Simulation summary

According to SevenNet-l3i5 (machine-learned potential), Ti3AlO (Cmcm, no. 63) has a shear modulus (Hill average) of 49.66 GPa, a Young's modulus (Hill average) of 132.8 GPa, a Poisson's ratio (Hill average) of 0.337, a longitudinal speed of sound in a polycrystal of 6.762 km/s, a transverse speed of sound in a polycrystal of 3.354 km/s and an elastic Debye temperature of 464.6 K.
According to PET-OMat-S (machine-learned potential), NbZnCu4 (F-43m, no. 216) has a shear modulus (Hill average) of 46.98 GPa, a Young's modulus (Hill average) of 126.6 GPa, an elastic constant C11 of 175.8 GPa, an elastic constant C12 of 119.1 GPa, an elastic constant C44 of 65.88 GPa and a Poisson's ratio (Hill average) of 0.347.
According to PET-OMAD-S (machine-learned potential), K2AlInSb2 (P2_1/m, no. 11) (4 + 4 superlattice) has a shear modulus (Hill average) of 8.40 GPa, a Young's modulus (Hill average) of 22.38 GPa, a Poisson's ratio (Hill average) of 0.332, a longitudinal speed of sound in a polycrystal of 2.964 km/s, a transverse speed of sound in a polycrystal of 1.488 km/s and an elastic Debye temperature of 153.7 K.
At the EAM (force field) level, Mo3W (Fm-3m, no. 225) shows a shear modulus (Hill average) of 131.8 GPa, a Young's modulus (Hill average) of 344.9 GPa, an energy of mixing from Mo and W in the Im-3m structure of 1.707 meV/atom, a Poisson's ratio (Hill average) of 0.308, a longitudinal speed of sound in a polycrystal of 6.188 km/s and a transverse speed of sound in a polycrystal of 3.257 km/s.
At the EAM (force field) level, Co4PtNi3 (C2/m) shows a shear modulus (Hill average) of 62.61 GPa, a Young's modulus (Hill average) of 168.4 GPa, a Poisson's ratio (Hill average) of 0.345, a longitudinal speed of sound in a polycrystal of 4.880 km/s, a transverse speed of sound in a polycrystal of 2.376 km/s and an elastic Debye temperature of 353.6 K.
At the MACE-MPA-0 (machine-learned potential) level, Ca2Sc6O (Fm-3m, no. 225) shows a shear modulus (Hill average) of 12.82 GPa, a Young's modulus (Hill average) of 35.27 GPa, an elastic constant C11 of 49.71 GPa, an elastic constant C12 of 45.77 GPa, an elastic constant C44 of 33.89 GPa and a Poisson's ratio (Hill average) of 0.375.
At the MACE-MPA-0 (machine-learned potential) level, Hf2Au3Rh (P4mm, no. 99) shows a shear modulus (Hill average) of 54.66 GPa, a Young's modulus (Hill average) of 148.7 GPa, an elastic constant C11 of 199.7 GPa, an elastic constant C12 of 171.8 GPa, an elastic constant C13 of 136.3 GPa and an elastic constant C33 of 322.4 GPa.
According to r2SCAN, AgGaCl3Br (P1) has a shear modulus (Hill average) of 2.77 GPa, a Young's modulus (Hill average) of 7.48 GPa, a Poisson's ratio (Hill average) of 0.352, a longitudinal speed of sound in a polycrystal of 1.895 km/s and a transverse speed of sound in a polycrystal of 0.905 km/s.